Computed values

r2SCAN gives TmSeF (Pnma) a hole effective mass along [010] of 0.35 m_e, a m*$_h$,a of 1.1 m_e and a c-axis hole mass m$_h$,c of 2.9 m_e.